A neutral O vacancy in delafossite LaCuO2 (space group R-3m) (O-rich) was studied in DFT-r2SCAN, where its unrelaxed E_form equals 5.75 eV and its total moment difference (final − initial) equals 0.0 μ_B.
Within DFT-r2SCAN, a neutral missing zinc atom (VZn) in zinc orthosilicate (Zn2SiO4) (space group I-42d) (Zn-rich conditions) is found to have an unrelaxed E_form of 7.53 eV and a total moment difference (final − initial) of 2 μ_B.
A neutral missing yttrium atom (VY) in cubic yttrium sesquioxide (24d (0.28, 0, 0.25), Y-rich chemical potentials) was studied in DFT-r2SCAN, where its unrelaxed E_form equals 15.70 eV and its total moment difference (final − initial) equals 1 μ_B.
Within DFT-r2SCAN, a neutral missing gold atom (Va_Au) in A15 AuV3 (Au-rich conditions) (remark: ends as V on Au's site beside a vacancy of V) is found to have an unrelaxed E_form of 3.71 eV and a total moment difference (final − initial) of 1.3 μ_B.
Within DFT-r2SCAN, a neutral missing aluminum atom (VAl) in AlCa3O (space group Pm-3m) (Al-rich conditions) is found to have an unrelaxed E_form of 1.22 eV and a total moment difference (final − initial) of -1.5 μ_B.
Within DFT-r2SCAN, a neutral missing platinum atom (VPt) in PtLi2H2 (space group Immm) (Pt-rich conditions) is found to have an unrelaxed E_form of 2.37 eV and a total moment difference (final − initial) of 0.0 μ_B.
Within DFT-r2SCAN, a neutral missing tungsten atom (Va_W) in WV2O8 (space group Cm) (W-rich conditions) is found to have an unrelaxed E_form of 18.69 eV.
A neutral missing titanium atom (VTi) in titanium carbosilicide MAX phase (4f site at (1/3, 2/3, 0.13), Ti-rich limit) was studied in DFT-r2SCAN, where its unrelaxed E_form equals 5.66 eV.